Cr3Ca2O8 (C2/m, No. 12) by PBEsol → ΔE_f -2.37 eV/atom
MgGe2I6 (C2/m, No. 12) by r2SCAN+rVV10 → ΔE_f -0.87 eV/atom